* SnGe7SeTe7 (Cm): PBEsol unit cell volume 842.7 Å³, number of atoms in the cell 32, volume per atom 26.34 Å³
* AgV6O15F (Amm2): PBE+U unit cell volume 531.8 Å³, number of formula units Z 2, volume per atom 11.56 Å³
* Cd$_4$Mg$_3$ZnS$_2$Te$_6$ (#8): PBEsol unit cell volume 970.9 Å³, number of formula units Z 2
* Cu₂DySi₂ (No. 164): r2SCAN unit cell volume (5 atoms) 88.35 Å³